{"compound": "orthorhombic Ir6NbTi5", "space_group": "Immm", "method": "r²SCAN", "volume-specific absorption cross-section σ_abs/V of a small sphere in H₂O (400–700 nm) [μm²/μm³]": 8.0, "volume-specific absorption cross-section σ_abs/V of a small sphere in H₂O (700–1350 nm) [μm²/μm³]": 3.1}
{"compound": "a-Mo-Si (26 at.% Si, balance Mo)", "method": "r²SCAN", "remark": "a learned potential made the glass", "mass per unit volume [g/cc]": 8.60}
{"compound": "orthorhombic ordered Sc0.5In0.5N", "space_group": "Pmma", "method": "GGA-PBEsol", "theoretical density [g/cc]": 5.630, "average nearest-neighbor distance [angstrom]": 2.124, "lattice parameter along the a axis [angstrom]": 4.612, "cell length b [angstrom]": 3.722, "lattice constant c [angstrom]": 6.453, "average nearest-neighbor distance at the 4-coordinate In site [angstrom]": 2.212}
{"compound": "orthorhombic BO2SeY", "space_group": "Cmc21", "system": "(100) facet, BO2SeY-terminated, with BO2SeY beneath", "method": "r²SCAN", "direction-averaged surface stress (tensile positive) [N/m]": 0.5}
{"compound": "orthorhombic LaMgNO", "space_group": "Pca21", "method": "r²SCAN shifted to the HSE06 gap", "a-axis refractive index at 589 nm": 2.43, "refractive index n along [010] at λ = 589 nm": 2.28, "refractive index nc at 589 nm": 2.38}
{"compound": "Cu2V3W(PO4)6", "space_group": "P1", "method": "r²SCAN+U", "W spin moment magnitude (with SOC) [μB]": 0.39, "total ms (with SOC) [μB per formula unit]": 4.98}
{"compound": "tetragonal Ir2MnMo", "space_group": "P4/mmm", "method": "r²SCAN", "average net Bader charge per Mo atom [e]": 0.93, "average net Bader charge per Mn atom [e]": 0.73, "average net Bader charge per Ir atom [e]": -0.83}
{"compound": "triclinic C12H9Cl3N2Sn", "space_group": "P-1", "method": "r²SCAN+rVV10", "energy above hull (E_hull) [meV per atom]": 290, "E_coh per atom [eV/atom]": 4.94, "theoretical density [g/cc]": 1.99, "formation enthalpy with spin-orbit coupling [eV/atom]": -0.102}
{"compound": "monoclinic AuInPd", "space_group": "C2/m", "method": "MACE-MPA-0 (machine-learned potential)", "minimum optical phonon frequency ω_min at the Γ point (imaginary modes negative) [cm⁻¹]": 49.80}
{"compound": "tetragonal Br4I2PdRb2", "space_group": "I4/mmm", "method": "r²SCAN+rVV10", "average Bader volume of Rb [Å^3]": 30.0, "average Bader volume of Pd [Å^3]": 16.2, "average Bader volume of I [Å^3]": 40.5, "average Bader volume of Br [Å^3]": 35.8}
{"compound": "monoclinic CuLaSSe", "space_group": "P21/c", "method": "r²SCAN", "hydrostatic pressure coefficient of the energy gap [meV/GPa]": -18.6, "calculated volumetric deformation potential of the energy gap [eV]": 1.23, "calculated direct-gap volume deformation potential aV [eV]": 1.23, "K [GPa]": 66.0}
{"compound": "Cu3Sn(001) on top of PtP2(100)", "method": "r²SCAN+rVV10", "remark": "this method failed a lab check: work of separation", "work of interfacial separation [J/m2]": 1.98}
{"compound": "La2Cl3", "space_group": "C2/m", "method": "r²SCAN+rVV10 shifted to the HSE06 gap", "calculated optical absorption onset relative to Eg [eV]": 0.14, "lowest photon energy with direct absorption coefficient α_dir ≥ 10 μm⁻¹ [eV]": 1.34, "α at 589 nm (direct transitions only) [per μm]": 31, "ideal PCE at 0.5 μm absorber thickness (direct transitions only) [%]": 24.3}
{"compound": "cubic ordered AlSb0.75As0.25", "space_group": "P-43m", "system": "O atom occupying a Sb lattice site, under the most favorable growth conditions for the defect", "method": "r²SCAN+rVV10 with HSE06 band edges", "remark": "further charges may be stable", "E_form at the VBM (q = +1) [eV]": 2.62, "E_form at the VBM (q = 0) [eV]": 3.33, "E_form at the VBM (q = -1) [eV]": 3.90, "E_form at the VBM (q = -2) [eV]": 6.08}
{"compound": "monoclinic Cl2HgO2Sr2", "space_group": "C2/m", "system": "ε_biax = +1% in the (001) plane, all other strains zero", "method": "HSE06+BSE", "binding energy of the lowest zero-momentum exciton [eV]": 1.407, "lowest bright exciton energy [eV]": 4.545, "refractive index at 589 nm including excitonic effects": 1.966}
{"compound": "PdNiF6", "space_group": "R-3", "system": "(11-20) surface, 4.9 Å film", "method": "HSE", "specific surface energy [J/m2]": 0.53}
{"compound": "TaCrC", "space_group": "P4/mmm", "method": "r²SCAN", "site magnetic moment (max.) [μB]": 2.37, "magnetization [T]": 0.00, "abs((N_↑ − N_↓)/(N_↑ + N_↓)) at EF [%]": 0.00, "FM stabilisation energy against the most favourable competing order [meV per magnetic atom]": -235}
{"compound": "tetragonal NiRhY2", "space_group": "P4/mmm", "method": "r²SCAN", "NN Y–Ni separation [angstrom]": 2.94, "NN Y–Rh separation [angstrom]": 2.94}
{"compound": "Ga5Lu3O12 garnet", "method": "r²SCAN", "gravimetric heat capacity (T = 300 K) [J/g·K]": 0.362}
{"compound": "triclinic BaFeO8Se2", "space_group": "P-1", "method": "r²SCAN+U", "mean phonon frequency ⟨ω⟩ for Ba atoms [cm⁻¹]": 81, "mean phonon frequency ⟨ω⟩ for Fe atoms [cm⁻¹]": 195, "mean phonon frequency ⟨ω⟩ for Se atoms [cm⁻¹]": 335, "mean phonon frequency ⟨ω⟩ for O atoms [cm⁻¹]": 438}
{"compound": "orthorhombic Gd2Ge5Ru3", "space_group": "Ibam", "method": "r²SCAN", "calculated bandgap energy [eV]": 0.00}
{"compound": "monoclinic Ac2Cs3PrSe6", "space_group": "C2/m", "method": "r²SCAN+rVV10", "electron effective mass along b [m0]": 0.49, "me* (6° from [100]) [m0]": 0.50, "electron effective mass at 6° from c* [m0]": 0.60}
{"compound": "monoclinic Ag3As2AuCsRb", "space_group": "Cm", "system": "in the unit cell of RbCsAg3AuP2", "method": "r²SCAN", "minimum optical phonon frequency ω_min at the Γ point (imaginary modes negative) [cm⁻¹]": 10.16}
{"compound": "orthorhombic InO3Pr", "space_group": "Pnma", "system": "F atom occupying an O lattice site, 4c site (0.45, 0.25, 0.62), most favorable growth conditions for this defect", "method": "r²SCAN with HSE06 band edges", "E_form at the VBM (q = +1) [eV]": -2.11, "E_form at the VBM (q = 0) [eV]": 2.08, "E_form at the VBM (q = -1) [eV]": 6.62}